Computed values

Li2TiN2 [I41/acd] by DFT-r2SCAN => volume of the conventional unit cell (160 atoms) 1758 Å³, volume per atom 10.99 Å³
TiHfN2 [P4/mmm] by vdW-DF => unit cell volume 44.60 Å³, number of formula units Z 1
MgAgAsO4 [Cmcm] by r2SCAN+D3(BJ)-ATM => unit cell volume (Z = 4) 334.0 Å³
ZnPr3PO4 [R-3m] by DFT-r2SCAN => unit cell volume (hexagonal axes, Z = 6) 911.5 Å³
LiBNH5 (LiAB) [Pbca] by r2SCAN+rVV10 => cell volume V 465.9 Å³, number of atoms in the cell 64
MoN [P63/mmc] by DFT-PBEsol => volume of the unit cell (Z = 4) 78.60 Å³, volume per atom 9.826 Å³
AgLi2F5 [C2/c] by DFT-r2SCAN => cell volume 374.7 Å³, number of atoms in the cell 32
ordered Zr0.25Ti0.75N [Pm-3m] by DFT-r2SCAN => cell volume V (8 atoms) 82.28 Å³
Pt2Sr2SiGe5 [Amm2] by DFT-r2SCAN => unit-cell volume 404.4 Å³, number of formula units Z 2, volume per atom 20.22 Å³
Ni2LuO4 [Fd-3m] by DFT-r2SCAN => conventional cell volume (Z = 8) 626.6 Å³
Pb4CdTe5 [I4/mmm] by DFT-PBEsol => unit cell volume (20 atoms) 644.7 Å³
C8H8CdN6S2 [P21/c] by r2SCAN+rVV10 => cell volume 586.5 Å³, number of formula units Z 2